r2SCAN meta-GGA run on tetragonal CoMnYP₂ in I4̄m2 finished: net magnetization = 0.00 μB per atom
r2SCAN+rVV10 with HSE06 band edges run on DyAl3Cl12 in P3112, Zr on Dy's site finished: ZPL position for electron capture by a center of charge +1 = 3.15 eV, Franck–Condon shift for electron capture at charge +1 = 0.59 eV, average phonon energy ⟨ħω⟩ for electron trapping at a defect of charge +1 = 40 meV, lower-bound Huang-Rhys factor for capture of an electron by the defect with charge +1 = 14.9, classical barrier for electron capture by multiphonon emission at a center of charge +1 = 2.74 eV, PL peak position for radiative electron capture by the +1 charge state = 2.55 eV
EAM (force field) run on MgPd5 in Cmmm, +1.2% biaxial strain in the (001) plane (remark: without LO-TO splitting) finished: highest optical phonon frequency at Γ = 345 cm⁻¹
RPA@r2SCAN run on rhombohedral Au₂PSe in R3̄m finished: formation energy from the elements = 0.24 eV/atom
r2SCAN meta-GGA run on orthorhombic InBiPb₂S₅ in Cmc2₁, lattice parameters set to Ba₂BiInS₅ values finished: lowest zone-center optical phonon frequency (negative if imaginary) = -35.19 cm⁻¹
HSE06 + spin-orbit coupling run on KNbF6 in P42/mcm, electrons (remark: The electrons are so heavy that they may hop rather than move in bands, which the calculation assumes) finished: highest power factor normalised by the relaxation time at 300 K = 2.7 ×10¹⁰ W/(m K² s), highest power factor normalised by the relaxation time at 600 K = 1.6 ×10¹⁰ W/(m K² s), highest power factor normalised by the relaxation time at 900 K = 1.1 ×10¹⁰ W/(m K² s)
r2SCAN meta-GGA run on InS in Pnnm, at 300 K finished: a-axis phonon thermal conductivity κph = 3.1 W m-1 K-1, b-axis lattice thermal conductivity = 6.5 W m-1 K-1, lattice thermal conductivity along [001] = 8.8 W m-1 K-1
r2SCAN meta-GGA run on Ag2PO3F in C2/c finished: rms displacement of Ag along the a axis at 298 K = 0.168 angstrom, Ag rms displacement from equilibrium along b, ⟨u_b²⟩^(1/2), at 298 K = 0.163 angstrom, rms thermal displacement of Ag atoms parallel to c at 298 K = 0.160 angstrom, rms displacement of P along the a axis at 298 K = 0.125 angstrom, P rms displacement from equilibrium along b, ⟨u_b²⟩^(1/2), at 298 K = 0.133 angstrom, rms thermal displacement of P atoms parallel to c at 298 K = 0.130 angstrom
r2SCAN+rVV10 run on WS8Cl6 in P-1 finished: ⟨q_Bader⟩(W) = 2.49 e, ⟨q_Bader⟩(S) = 0.02 e, ⟨q_Bader⟩(Cl) = -0.44 e
r2SCAN + spin-orbit coupling run on WMo3S8 in P-6m2 (remark: The undoped crystal's own electrons and holes change the coefficient by 10 μV/K or more up to 10¹⁸ per cm³ at 900 K, and the second set's often at heavier doping and lower temperature too. Those values hang on the gap, and on giving electrons and holes the same relaxation time. r2SCAN usually makes a gap too narrow) finished: thermoelectric power of the undoped crystal parallel to the a axis at 600 K = -127 μV/K, thermoelectric power of the undoped crystal parallel to the a axis at 900 K = -68 μV/K
r2SCAN meta-GGA run on hexagonal PtRhMg₄Ge₂ in P6̄m2 finished: Fermi-level DOS including spin-orbit effects = 0.16 per eV per atom
r2SCAN meta-GGA run on rhombohedral AuPd₃Sr₂ in R3̄m finished: calculated energy gap = 0.00 eV
r2SCAN meta-GGA run on Li6NO5I in F-43m finished: cell volume per atom = 10.8 A^3/atom
r2SCAN meta-GGA run on In5GaP3As3 in Pmm2, neutral In vacancy (site 4 of 5), 24-atom cell finished: mean radial shift ⟨Δr⟩ of the defect's first neighbours (negative if inward) = -0.483 angstrom, maximum displacement of a host atom from its unrelaxed position = 1.255 angstrom
HSE06 + spin-orbit coupling run on tetragonal InHg₂AgTe₄ in I4̄2m finished: thermoelectric power of the undoped crystal parallel to the a axis at 300 K = -338 μV/K, thermoelectric power of the undoped crystal parallel to the a axis at 600 K = -170 μV/K, thermoelectric power of the undoped crystal parallel to the a axis at 900 K = -120 μV/K, undoped thermopower at 300 K with ∇T along c = -336 μV/K, undoped thermopower at 600 K with ∇T along c = -169 μV/K, undoped thermopower at 900 K with ∇T along c = -118 μV/K
r2SCAN meta-GGA run on Ca3Zr3WN8 in R-3m finished: binding energy per atom relative to free atoms (SOC included) = 6.07 eV/atom
PBEsol+DMFT run on ZrPdGe in Pnma finished: max. long-lived d moment (PM state) = 0.017 μB, highest instantaneous on-site magnetic moment of the d electrons = 0.784 μB, quasi-particle mass in units of the bare band mass = 1.009
r2SCAN+rVV10 run on non-crystalline In₁₅Ge₁₅Te₇₀ (remark: a learned potential made the glass; its conductivities tend to be high) finished: minimum thermal conductivity at 300 K (Cahill-Pohl model) = 0.25 W m-1 K-1, Cahill–Pohl κ_min(T → ∞) = 0.25 W m-1 K-1, longitudinal sound velocity = 2.33 km/s, shear wave velocity = 1.26 km/s
r2SCAN meta-GGA run on hexagonal Al₂Au₃Sc in P6₃/mmc finished: ωp = 4.58 eV, rms Fermi velocity ⟨v_F²⟩^(1/2) = 7.35 ×10⁵ m/s, ρλ = 17.5 ×10⁻¹⁶ Ω m², smallest intraband plasma frequency = 2.28 eV, maximum Drude plasma frequency = 5.37 eV, ρ0λ along the best axis = 12.7 ×10⁻¹⁶ Ω m²
HSE06 hybrid DFT run on monoclinic BiLa₆As₂P₃ in C2/m finished: calculated energy gap = 0.00 eV
rVV10 run on monoclinic PtMnSe₄ in C2/m, two-dimensional crystal, 1-layer (remark: not the ground state) finished: energy of cleavage = 0.48 J/m2
r2SCAN+rVV10 run on PtSe2Cl2 in C2/m finished: hole density-of-states effective mass = 1.8 m0, valence band effective density of states Nv at 300 K = 5.8e+19 cm⁻³, splitting of the top two valence bands = 0.42 eV
r2SCAN meta-GGA run on cubic BiNiLa in F4̄3m finished: formation energy relative to the convex hull = 115 meV/atom, cohesive energy = 4.38 eV/atom, crystal density = 8.96 g/cm³, spin-orbit-corrected formation energy per atom = -0.732 eV/atom
r2SCAN meta-GGA run on rhombohedral GaPd₆Ba₂Sb in R3̄m finished: ωp = 1.05 eV, rms Fermi velocity ⟨v_F²⟩^(1/2) = 2.52 ×10⁵ m/s, ρλ = 147 ×10⁻¹⁶ Ω m², smallest intraband plasma frequency = 0.81 eV, maximum Drude plasma frequency = 1.15 eV, ρ0λ along the best axis = 131 ×10⁻¹⁶ Ω m²
HSEsol run on trigonal ordered Mg₀.₅Cd₀.₅S₀.₅Te₀.₅ in P3m1, uniaxial [0001] strain of +0.5% (remark: without LO-TO splitting) finished: highest optical phonon frequency at Γ = 351 cm⁻¹
r2SCAN+rVV10 run on monoclinic Bi₅SnIn₇ in Cm finished: calculated Eg (with SOC) = 0.00 eV
r2SCAN meta-GGA run on Ag3AmF7 in Cm finished: net magnetization = 0.45 μB per atom
vdW-DF3-opt2 run on tetragonal K₂SeCl₄I₂ in I4/mmm finished: calculated minimum direct energy gap = 1.617 eV
r2SCAN meta-GGA run on Sc3Pt2Ga3 in P-62m finished: density of states at the Fermi energy = 0.52 per eV per atom
DFT (PBEsol) run on orthorhombic InCo₂Y in Pmma finished: room-temperature resistivity = 150.0 uOhm cm
HSE06 + spin-orbit coupling run on tetragonal ordered Ba₀.₅Sr₀.₅Nb₂O₆ in P4/mmm, hole transport finished: highest power factor normalised by the relaxation time at 300 K = 38 ×10¹⁰ W/(m K² s), highest power factor normalised by the relaxation time at 600 K = 62 ×10¹⁰ W/(m K² s), highest power factor normalised by the relaxation time at 900 K = 72 ×10¹⁰ W/(m K² s)
PBEsol+U run on orthorhombic VIn₂O₅ in Pna2₁ finished: static relative permittivity = 20.6